With r2SCAN+rVV10 shifted to the HSE06 gap, we obtain for AgFr<sub>5</sub>Sb<sub>2</sub> (space group R-3m) a theoretical absorption edge offset above E<sub>g</sub> of 0.73 eV, a direct-transition absorption onset at α = 10 × 10⁴ cm⁻¹ of 1.86 eV, a coefficient of direct absorption for 589 nm light of 21 per μm and a limiting efficiency of a 0.5-micrometre-thick solar cell based on the direct absorption spectrum of 13.4 %. With r2SCAN shifted to the HSE06 gap, we obtain for VPuKO<sub>5</sub> (space group C2/c) a theoretical absorption edge offset above E<sub>g</sub> of 0.51 eV, a direct-transition absorption onset at α = 10 × 10⁴ cm⁻¹ of 3.16 eV, a coefficient of direct absorption for 589 nm light of 0.00 per μm and a limiting efficiency of a 0.5-micrometre-thick solar cell based on the direct absorption spectrum of 3.4 %. Calculations on RhPd<sub>2</sub>Cs<sub>2</sub>S<sub>4</sub> (space group Fmmm) with r2SCAN+rVV10 shifted to the HSE06 gap yield a theoretical absorption edge offset above E<sub>g</sub> of 0.12 eV, a direct-transition absorption onset at α = 10 × 10⁴ cm⁻¹ of 3.09 eV, a coefficient of direct absorption for 589 nm light of 0.70 per μm and a limiting efficiency of a 0.5-micrometre-thick solar cell based on the direct absorption spectrum of 25.4 %. With r2SCAN+rVV10 shifted to the HSE06 gap, we obtain for Sr<sub>2</sub>NCl<sub>3</sub> (space group C2/m) a theoretical absorption edge offset above E<sub>g</sub> of 0.07 eV, a direct-transition absorption onset at α = 10 × 10⁴ cm⁻¹ of 3.78 eV, a coefficient of direct absorption for 589 nm light of 0.00 per μm and a limiting efficiency of a 0.5-micrometre-thick solar cell based on the direct absorption spectrum of 7.8 %. With r2SCAN shifted to the HSE06 gap, we obtain for 4H-zinc monoselenide (space group P6<sub>3</sub>mc) a theoretical absorption edge offset above E<sub>g</sub> of 0.04 eV, a direct-transition absorption onset at α = 10 × 10⁴ cm⁻¹ of 3.84 eV, a coefficient of direct absorption for 589 nm light of 0.00 per μm and a limiting efficiency of a 0.5-micrometre-thick solar cell based on the direct absorption spectrum of 12.6 %. Calculations on RuFeSr<sub>2</sub>O<sub>6</sub> (space group C2/m) with r2SCAN+U shifted to the HSE06 gap yield a theoretical absorption edge offset above E<sub>g</sub> of 0.12 eV, a direct-transition absorption onset at α = 10 × 10⁴ cm⁻¹ of 2.92 eV, a coefficient of direct absorption for 589 nm light of 0.00 per μm and a limiting efficiency of a 0.5-micrometre-thick solar cell based on the direct absorption spectrum of 11.2 %. Calculations on Na3In3OsO8 (space group R-3m) with r2SCAN shifted to the HSE06 gap yield a theoretical absorption edge offset above E<sub>g</sub> of 0.23 eV, a direct-transition absorption onset at α = 10 × 10⁴ cm⁻¹ of 1.37 eV, a coefficient of direct absorption for 589 nm light of 0.00 per μm and a limiting efficiency of a 0.5-micrometre-thick solar cell based on the direct absorption spectrum of 16.7 %. With r2SCAN+U shifted to the HSE06 gap, we obtain for CrMnLa<sub>2</sub>O<sub>6</sub> (space group P-1) a theoretical absorption edge offset above E<sub>g</sub> of 0.43 eV, a direct-transition absorption onset at α = 10 × 10⁴ cm⁻¹ of 4.58 eV, a coefficient of direct absorption for 589 nm light of 0.00 per μm and a limiting efficiency of a 0.5-micrometre-thick solar cell based on the direct absorption spectrum of 4.4 %. Calculations on NpHgPbBr<sub>6</sub> (space group P-31c) with r2SCAN+rVV10 shifted to the HSE06 gap yield a theoretical absorption edge offset above E<sub>g</sub> of 0.06 eV, a direct-transition absorption onset at α = 10 × 10⁴ cm⁻¹ of 1.32 eV, a coefficient of direct absorption for 589 nm light of 0.20 per μm and a limiting efficiency of a 0.5-micrometre-thick solar cell based on the direct absorption spectrum of 19.5 %. With r2SCAN shifted to the HSE06 gap, we obtain for VMgN<sub>2</sub> (space group P2/c) a theoretical absorption edge offset above E<sub>g</sub> of 0.17 eV, a direct-transition absorption onset at α = 10 × 10⁴ cm⁻¹ of 1.93 eV and a limiting efficiency of a 0.5-micrometre-thick solar cell based on the direct absorption spectrum of 25.6 %. Calculations on ZrCuLiSe<sub>3</sub> (space group P2<sub>1</sub>/m) with r2SCAN shifted to the HSE06 gap yield a theoretical absorption edge offset above E<sub>g</sub> of 0.66 eV, a direct-transition absorption onset at α = 10 × 10⁴ cm⁻¹ of 2.17 eV, a coefficient of direct absorption for 589 nm light of 9.6 per μm and a limiting efficiency of a 0.5-micrometre-thick solar cell based on the direct absorption spectrum of 16.0 %. With r2SCAN+U shifted to the HSE06 gap, we obtain for V<sub>2</sub>PaSr<sub>3</sub>O<sub>9</sub> (space group P1) a theoretical absorption edge offset above E<sub>g</sub> of 0.07 eV, a direct-transition absorption onset at α = 10 × 10⁴ cm⁻¹ of 1.96 eV, a coefficient of direct absorption for 589 nm light of 30 per μm and a limiting efficiency of a 0.5-micrometre-thick solar cell based on the direct absorption spectrum of 23.2 %. Calculations on Pt<sub>2</sub>Ti<sub>2</sub>GeSi (space group Pm) with r2SCAN shifted to the HSE06 gap yield a theoretical absorption edge offset above E<sub>g</sub> of 0.85 eV, a direct-transition absorption onset at α = 10 × 10⁴ cm⁻¹ of 2.69 eV, a coefficient of direct absorption for 589 nm light of 0.069 per μm and a limiting efficiency of a 0.5-micrometre-thick solar cell based on the direct absorption spectrum of 9.4 %. Calculations on NpCe<sub>3</sub>Sr<sub>4</sub>N<sub>8</sub> (space group R-3m) with r2SCAN shifted to the HSE06 gap yield a theoretical absorption edge offset above E<sub>g</sub> of 0.04 eV, a direct-transition absorption onset at α = 10 × 10⁴ cm⁻¹ of 1.31 eV, a coefficient of direct absorption for 589 nm light of 3.6 per μm and a limiting efficiency of a 0.5-micrometre-thick solar cell based on the direct absorption spectrum of 32.0 %. With r2SCAN+rVV10 shifted to the HSE06 gap, we obtain for PuTl<sub>2</sub>I<sub>2</sub>Br<sub>4</sub> (space group Immm) a theoretical absorption edge offset above E<sub>g</sub> of 0.10 eV, a direct-transition absorption onset at α = 10 × 10⁴ cm⁻¹ of 3.06 eV, a coefficient of direct absorption for 589 nm light of 5.6 per μm and a limiting efficiency of a 0.5-micrometre-thick solar cell based on the direct absorption spectrum of 25.8 %. With r2SCAN+rVV10 shifted to the HSE06 gap, we obtain for TaTl<sub>2</sub>RbBr<sub>8</sub> (space group P2/m) a theoretical absorption edge offset above E<sub>g</sub> of 0.06 eV, a direct-transition absorption onset at α = 10 × 10⁴ cm⁻¹ of 1.97 eV, a coefficient of direct absorption for 589 nm light of 15 per μm and a limiting efficiency of a 0.5-micrometre-thick solar cell based on the direct absorption spectrum of 26.6 %. Calculations on HfPbRb<sub>2</sub>Te<sub>4</sub> (space group P2/m) with r2SCAN+rVV10 shifted to the HSE06 gap yield a theoretical absorption edge offset above E<sub>g</sub> of 0.37 eV, a direct-transition absorption onset at α = 10 × 10⁴ cm⁻¹ of 2.08 eV, a coefficient of direct absorption for 589 nm light of 13 per μm and a limiting efficiency of a 0.5-micrometre-thick solar cell based on the direct absorption spectrum of 21.0 %. Calculations on SnMgBa<sub>2</sub>S<sub>5</sub> (space group Cmc2<sub>1</sub>) with r2SCAN+rVV10 shifted to the HSE06 gap yield a theoretical absorption edge offset above E<sub>g</sub> of 0.23 eV, a direct-transition absorption onset at α = 10 × 10⁴ cm⁻¹ of 3.91 eV, a coefficient of direct absorption for 589 nm light of 2.7 per μm and a limiting efficiency of a 0.5-micrometre-thick solar cell based on the direct absorption spectrum of 25.4 %. With r2SCAN shifted to the HSE06 gap, we obtain for Zn<sub>2</sub>RbSbH<sub>2</sub> (space group Cmcm) a theoretical absorption edge offset above E<sub>g</sub> of 0.82 eV, a direct-transition absorption onset at α = 10 × 10⁴ cm⁻¹ of 3.55 eV, a coefficient of direct absorption for 589 nm light of 0.00 per μm and a limiting efficiency of a 0.5-micrometre-thick solar cell based on the direct absorption spectrum of 4.3 %. Calculations on C<sub>18</sub>H<sub>13</sub>BF<sub>2</sub>N<sub>2</sub>O<sub>3</sub> (space group P-1) with r2SCAN+rVV10 shifted to the HSE06 gap yield a theoretical absorption edge offset above E<sub>g</sub> of 0.01 eV, a direct-transition absorption onset at α = 10 × 10⁴ cm⁻¹ of 2.13 eV, a coefficient of direct absorption for 589 nm light of 0.00 per μm and a limiting efficiency of a 0.5-micrometre-thick solar cell based on the direct absorption spectrum of 19.3 %. Calculations on Ti<sub>4</sub>FeMgO<sub>10</sub> (space group Amm2) with r2SCAN+U shifted to the HSE06 gap yield a theoretical absorption edge offset above E<sub>g</sub> of 0.05 eV, a direct-transition absorption onset at α = 10 × 10⁴ cm⁻¹ of 4.03 eV, a coefficient of direct absorption for 589 nm light of 1.3 per μm and a limiting efficiency of a 0.5-micrometre-thick solar cell based on the direct absorption spectrum of 18.3 %. Calculations on Sr2Cu2TeSeF2 (space group P4mm) with r2SCAN shifted to the HSE06 gap yield a theoretical absorption edge offset above E<sub>g</sub> of 0.09 eV, a direct-transition absorption onset at α = 10 × 10⁴ cm⁻¹ of 3.52 eV, a coefficient of direct absorption for 589 nm light of 0.00 per μm and a limiting efficiency of a 0.5-micrometre-thick solar cell based on the direct absorption spectrum of 13.8 %. Calculations on AlIn<sub>2</sub>AsSe<sub>3</sub> (space group Cm) with r2SCAN+rVV10 shifted to the HSE06 gap yield a theoretical absorption edge offset above E<sub>g</sub> of 0.50 eV, a direct-transition absorption onset at α = 10 × 10⁴ cm⁻¹ of 2.90 eV, a coefficient of direct absorption for 589 nm light of 1.7 per μm and a limiting efficiency of a 0.5-micrometre-thick solar cell based on the direct absorption spectrum of 23.1 %. Calculations on Sc<sub>5</sub>KS<sub>8</sub> (space group C2/m) with r2SCAN shifted to the HSE06 gap yield a theoretical absorption edge offset above E<sub>g</sub> of 0.53 eV, a direct-transition absorption onset at α = 10 × 10⁴ cm⁻¹ of 3.38 eV, a coefficient of direct absorption for 589 nm light of 0.00 per μm and a limiting efficiency of a 0.5-micrometre-thick solar cell based on the direct absorption spectrum of 4.7 %. With r2SCAN shifted to the HSE06 gap, we obtain for the rubidium terbium copper sulfide RbTb₂CuS₄ (space group Cmcm) (remark: 4f levels left out) a theoretical absorption edge offset above E<sub>g</sub> of 0.57 eV, a direct-transition absorption onset at α = 10 × 10⁴ cm⁻¹ of 3.66 eV, a coefficient of direct absorption for 589 nm light of 0.041 per μm and a limiting efficiency of a 0.5-micrometre-thick solar cell based on the direct absorption spectrum of 10.1 %. With r2SCAN+rVV10 shifted to the HSE06 gap, we obtain for Ag<sub>2</sub>SrTeSe (space group P3m1) a theoretical absorption edge offset above E<sub>g</sub> of 0.08 eV, a direct-transition absorption onset at α = 10 × 10⁴ cm⁻¹ of 3.10 eV, a coefficient of direct absorption for 589 nm light of 4.9 per μm and a limiting efficiency of a 0.5-micrometre-thick solar cell based on the direct absorption spectrum of 29.3 %. With r2SCAN shifted to the HSE06 gap, we obtain for CeMgSbN (space group P4/nmm) a theoretical absorption edge offset above E<sub>g</sub> of 0.04 eV, a direct-transition absorption onset at α = 10 × 10⁴ cm⁻¹ of 1.10 eV, a coefficient of direct absorption for 589 nm light of 41 per μm and a limiting efficiency of a 0.5-micrometre-thick solar cell based on the direct absorption spectrum of 24.3 %. Calculations on CdCuAgSiSe<sub>4</sub> (space group I-4) with r2SCAN shifted to the HSE06 gap yield a theoretical absorption edge offset above E<sub>g</sub> of 0.04 eV, a direct-transition absorption onset at α = 10 × 10⁴ cm⁻¹ of 2.64 eV, a coefficient of direct absorption for 589 nm light of 5.0 per μm and a limiting efficiency of a 0.5-micrometre-thick solar cell based on the direct absorption spectrum of 31.0 %. Calculations on DyTmAg2Se4 (space group Cmm2) with r2SCAN shifted to the HSE06 gap (remark: 4f levels left out) yield a theoretical absorption edge offset above E<sub>g</sub> of 0.53 eV, a direct-transition absorption onset at α = 10 × 10⁴ cm⁻¹ of 3.07 eV, a coefficient of direct absorption for 589 nm light of 0.0084 per μm and a limiting efficiency of a 0.5-micrometre-thick solar cell based on the direct absorption spectrum of 11.1 %. With r2SCAN+rVV10 shifted to the HSE06 gap, we obtain for CuCsBr<sub>2</sub>Cl (space group I4/mmm) a theoretical absorption edge offset above E<sub>g</sub> of 0.04 eV, a direct-transition absorption onset at α = 10 × 10⁴ cm⁻¹ of 0.43 eV and a limiting efficiency of a 0.5-micrometre-thick solar cell based on the direct absorption spectrum of 8.8 %. Calculations on PaRb<sub>5</sub>Se<sub>5</sub> (space group C2/m) with r2SCAN shifted to the HSE06 gap + SOC yield a theoretical absorption edge offset above E<sub>g</sub> of 0.00 eV, a direct-transition absorption onset at α = 10 × 10⁴ cm⁻¹ of 3.05 eV, a coefficient of direct absorption for 589 nm light of 0.00 per μm and a limiting efficiency of a 0.5-micrometre-thick solar cell based on the direct absorption spectrum of 15.1 %. With r2SCAN+rVV10 shifted to the HSE06 gap, we obtain for CuKCsBr<sub>4</sub> (space group P2<sub>1</sub>/m) a theoretical absorption edge offset above E<sub>g</sub> of 0.08 eV, a direct-transition absorption onset at α = 10 × 10⁴ cm⁻¹ of 1.68 eV, a coefficient of direct absorption for 589 nm light of 1.4 per μm and a limiting efficiency of a 0.5-micrometre-thick solar cell based on the direct absorption spectrum of 26.9 %.